Calculated properties

## ordered Na₂Ba₀.₇₅Sr₀.₂₅MgP₂O₈ [P3̄, No. 147], Na self-interstitial
DFT (PBEsol) results
single-atom sodium binding energy in the host: -3.22 eV
insertion voltage for a single Na atom: -3.22 V
ΔV on adding one Na atom: 39.1 Å3
net cell magnetic moment change ΔM for one added Na atom: 0.00 Bohr magnetons
onset potential for sodium insertion: -3.22 V